Simulation summary

Sc₂Ni₃Si₂ (space group Pbam, orthorhombic) by r²SCAN => orbital-resolved DOS at EF for Sc 3d (eV⁻¹ per Sc atom) 0.31, orbital-resolved DOS at EF for Ni 3d (eV⁻¹ per Ni atom) 0.27, orbital-resolved DOS at EF for Si 3p (eV⁻¹ per Si atom) 0.23